Computed values

1. AgCuHgGeTe4 [I-4, no. 82]: HSE06 HSE06 bulk modulus 46 GPa, modulus of rigidity from HSE06 19 GPa, HSE06 Young's modulus 50 GPa
2. Nb4As3 [Cmcm, no. 63]: HSE06 HSE06 bulk modulus 183 GPa, modulus of rigidity from HSE06 99 GPa, HSE06 Young's modulus 253 GPa
3. ScPd2Pb [Fm-3m]: HSE06 HSE06 bulk modulus 122 GPa, modulus of rigidity from HSE06 35 GPa, HSE06 Young's modulus 95 GPa
4. Ba3Sb2O8 [R-3m, no. 166]: HSE06 HSE06 bulk modulus 69 GPa, modulus of rigidity from HSE06 26 GPa, HSE06 Young's modulus 70 GPa